{"formula": "bismuth(III) arsenate", "sg": "#60", "xc": "DFT (PBEsol)", "unit-cell volume (Z = 4) [Å³]": 313.9}
{"formula": "Cs2Se", "sg": "Fm-3m", "xc": "PET-OMat-S+D3(BJ) (machine-learned potential)", "unit cell volume (12 atoms) [Å³]": 590.5, "volume per atom [Å³]": 49.21}
{"formula": "SrGaGe2", "sg": "P-3m1", "xc": "DFT (r2SCAN)", "unit-cell volume [Å³]": 192.0, "number of formula units Z": 2}
{"formula": "Si3GeSn2", "sg": "P3m1", "xc": "MACE-MPA-0 (machine-learned potential)", "unit-cell volume [Å³]": 306.4, "number of atoms in the cell": 12, "volume per atom [Å³]": 25.54}
{"formula": "YPt₂Cu", "sg": "#139", "xc": "BEEF-vdW", "cell volume [Å³]": 141.2, "number of formula units Z": 2, "volume per atom [Å³]": 17.65}
{"formula": "Mg3ZnGe2O8", "sg": "P-3m1", "xc": "rigid-ion Morse (force field)", "unit cell volume (14 atoms) [Å³]": 158.2}
{"formula": "B4O3N2", "sg": "Cm", "xc": "r2SCAN+rVV10", "unit cell volume [Å³]": 167.8, "number of atoms in the cell": 18}
{"formula": "TaNb₂Te₆H₃", "sg": "#8", "xc": "rVV10", "unit-cell volume (24 atoms) [Å³]": 508.4, "volume per atom [Å³]": 21.18}